DFT results

K₂NaYBr₆ (P2₁/c); r²SCAN+rVV10; energy above the hull (EAH) 7 meV per atom; cohesive energy per atom 3.66 eV atom⁻¹; mass density 3.48 g/cm³
Rb3Sc2CrS6 (C2/m); r2SCAN meta-GGA; average spin moment per Cr atom including induced moments 3 μB
InVF₃ (C2/m); HSE06 hybrid DFT; theoretical Eg 1.9 eV
SmRhBi (Pnma); r2SCAN meta-GGA; worst-axis resistivity scaling figure of merit ρ0 × λ 27.5 ×10⁻¹⁶ Ω m²
C₂₄H₃₂N₄O₆ (P1̄); r²SCAN+rVV10; electron effective mass me* at 18° to [110] 2.4 m0; electron effective mass me* at 18° to [11̄0] 2.8 m0
AgZnInF₆ (P3̄1c); r2SCAN meta-GGA; electron band mass 0.50 m0
C₁₀H₂₂ (P1̄); r²SCAN+rVV10; B0 10 GPa
Zn₃Ga₇ (C2/m); r2SCAN meta-GGA; average QTAIM atomic volume of Zn 15.7 Å³; average QTAIM atomic volume of Ga 17.9 Å³
cubic WSnO₄; CHGNet 0.3.0 (machine-learned potential); lowest zone-center optical phonon frequency (negative if imaginary) -37.16 1/cm
SrWF₆ (R3̄); r²SCAN+U (remark: has imaginary modes); largest imaginary phonon frequency -99 1/cm; phonon cutoff frequency 625 1/cm
Ba₂Bi₂O₂Se₃ (C2/m); r²SCAN+rVV10; electron band mass 0.39 m0
Mn2NiRhN (P4/mmm); r2SCAN meta-GGA; N 2p orbital occupancy per atom 4.4; occupied N 2p band center relative to the Fermi level -6.07 eV